{"formula": "orthorhombic Mg1 O4 Pt1 Zn1", "sg": "Imma", "case": "(101) slab, a half layer of Mg termination above Zn", "xc": "r²SCAN", "Δz of surface Mg (positive away from the slab center) [angstrom]": -0.20}
{"formula": "rhombohedral Al3 B4 Gd1 O12", "sg": "R32", "xc": "r2SCAN shifted to the HSE06 gap", "refractive index at 589 nm (E ⊥ c)": 1.71, "index of refraction along c at a wavelength of 589 nm": 1.65}
{"formula": "cubic Ca1 Mg1", "sg": "Pm-3m", "xc": "DFT-LDA", "bulk modulus [GPa]": 29}
{"formula": "monoclinic Cu3 O8 P2", "sg": "P21/c", "xc": "r²SCAN", "effective mass of holes at 10° to the ab-plane normal [m0]": 1.8, "m_h* (10° from a) [m0]": 8.4}
{"formula": "hexagonal Au5 Mn1", "sg": "P-62m", "case": "at 6 GPa", "xc": "HSE", "calculated band-gap energy [eV]": 0.00}
{"formula": "monoclinic Ga2 S2 Se1", "sg": "Cc", "case": "at 600 K", "xc": "r²SCAN", "grain-interior phonon thermal conductivity parallel to a at 100 nm grain size [W/(m K)]": 1.8, "grain-interior phonon thermal conductivity parallel to b at 100 nm grain size [W/(m K)]": 1.6, "lattice thermal conductivity along the c axis within a single 100 nm grain [W/(m K)]": 2.6}
{"formula": "tetragonal Pr1 Rh2 Si2", "sg": "I4/mmm", "xc": "r²SCAN", "ħω_p [eV]": 4.25, "rms Fermi velocity ⟨v_F²⟩^(1/2) [×10⁵ m/s]": 4.66, "ρ·λ [×10⁻¹⁶ Ω m²]": 15.0, "ħω_p,min [eV]": 3.68, "largest principal value of ω_p [eV]": 5.19, "product of bulk resistivity and mean free path (ρ_0λ) along the optimal axis [×10⁻¹⁶ Ω m²]": 11.2}
{"formula": "orthorhombic C4 Hf4 N1 Nb1", "sg": "Imm2", "xc": "r²SCAN", "mass per unit volume [g/cm3]": 11.97, "ΔE vs. competing phases [meV atom⁻¹]": -3, "crystal binding energy relative to isolated atoms [eV per atom]": 7.92, "total DOS at the Fermi energy [per eV per atom]": 0.18}